When Sr2Au3Bi (Fmmm, no. 69) is calculated with r2SCAN, the net moment is 0.00 μB/formula unit.

When Cs2NaTiBr6 (Fm-3m, no. 225) is calculated with r2SCAN (remark: other calculations of this phase find no net moment), the net moment is 1.0 μB/formula unit.

We ran r²SCAN+rVV10 on rhombohedral BiFeO3 and found that its net moment is 0.00 μB/formula unit.

We ran r2SCAN on Pt3Tl2Pb (P6/mmm, no. 191) and found that its net moment is 0.00 μB/formula unit.

We ran r2SCAN on D019 Fe3Ga (P6_3/mmc, no. 194) and found that its net moment is 7.08 μB/formula unit.

When RuO2F (C2/c, no. 15) is calculated with r2SCAN, the net moment is 0.00 μB/formula unit.

We ran WC on Zr2TaMn3 (P4/mmm, no. 123) (remark: doubtful; another spin order may be lower) and found that its net moment is 0.77 μB/formula unit.

We ran rVV10 on CoNi (R-3m, no. 166) and found that its net moment is 2.30 μB/formula unit.